Calculated properties

1. tetragonal Pd12Cu3Au (#123): DFT-r2SCAN Pd 4d electron count per atom (filled states) 9.3, DOS-weighted average of E − E_F over occupied Pd 4d states -2.57 eV, Cu 3d electron count per atom (filled states) 9.8, DOS-weighted average of E − E_F over occupied Cu 3d states -2.00 eV, Au 5d electron count per atom (filled states) 9.7, DOS-weighted average of E − E_F over occupied Au 5d states -4.10 eV
2. monoclinic C14H13NO4 (#7): r2SCAN+rVV10 C 2p electron count per atom (filled states) 2.7, normalized first moment of the occupied C 2p projected density of states about the VBM -4.64 eV, H 1s electron count per atom (filled states) 0.7, normalized first moment of the occupied H 1s projected density of states about the VBM -4.83 eV, O 2p electron count per atom (filled states) 4.5, normalized first moment of the occupied O 2p projected density of states about the VBM -3.28 eV
3. HfZr2Ni2Pd2As4 (Pm): DFT-r2SCAN Hf 5d electron count per atom (filled states) 3.1, DOS-weighted average of E − E_F over occupied Hf 5d states -3.16 eV, Zr 4d electron count per atom (filled states) 3.1, DOS-weighted average of E − E_F over occupied Zr 4d states -3.00 eV, Ni 3d electron count per atom (filled states) 8.9, DOS-weighted average of E − E_F over occupied Ni 3d states -2.18 eV
4. triclinic C4H8Cl2N8Zn (#2): r2SCAN+rVV10 Zn 3d electron count per atom (filled states) 10, normalized first moment of the occupied Zn 3d projected density of states about the VBM -4.70 eV, C 2p electron count per atom (filled states) 2.0, normalized first moment of the occupied C 2p projected density of states about the VBM -5.44 eV, N 2p electron count per atom (filled states) 4.0, normalized first moment of the occupied N 2p projected density of states about the VBM -4.40 eV